DFT results

| Formula | Space group | Case | Method | Remark | Result |
|---|---|---|---|---|---|
| amorphous Al2O3-Y2O3-SiO2 (34.7 mol% SiO2 and 23.1 mol% Y2O3, balance Al2O3) | - | - | r2SCAN+rVV10 | a learned potential made the glass | Cahill-Pohl minimum thermal conductivity at 300 K 1.2 W/(m K); Cahill-Pohl minimum thermal conductivity at high temperature 1.4 W/(m K); longitudinal speed of sound 6.54 km/s; transverse speed of sound 3.45 km/s |
| Y3ScIn2 | Cmmm, no. 65 | - | r2SCAN | - | states at the Fermi level 0.74 per eV per atom |
| Ba2Pt3AuSn4 | P-4m2 | - | r2SCAN | - | states at the Fermi level 0.49 per eV per atom |
| Na2Ag2ThS4 | C2/m, no. 12 | - | r2SCAN | - | theoretical band gap 2.04 eV |
| InGaS3 | Cmc2_1, no. 36 | H in an interstitial position | r2SCAN+rVV10 with HSE06 band edges | - | unpaired electrons (charge +1) 0.00; unpaired electrons (charge 0) 1; unpaired electrons (charge -1) 0.00 |
| amorphous Si0.53Al0.47OxNy (N/(N+O) = 0.18) | - | - | r2SCAN+rVV10 | a learned potential made the glass | density 2.801 g/cm³; Young's modulus 131.710 GPa; mean coordination of the cations 4.168; mean bond length 1.735 Å; formation energy -2.661 eV/atom |
| CaAl4 | I4/mmm | - | r2SCAN | - | mean Bader basin volume (Ca) 15.2 Å³; mean Bader basin volume (Al) 21.5 Å³ |
| Ag5ZnGa4 | C2/m, no. 12 | - | r2SCAN | - | electrons per atom (filled shells, Ag 4d) 9.8; band centre from the Fermi level (filled shells, Ag 4d) -5.02 eV; electrons per atom (filled shells, Zn 3d) 10; band centre from the Fermi level (filled shells, Zn 3d) -7.95 eV; electrons per atom (filled shells, Ga 4s) 1.3; band centre from the Fermi level (filled shells, Ga 4s) -6.12 eV |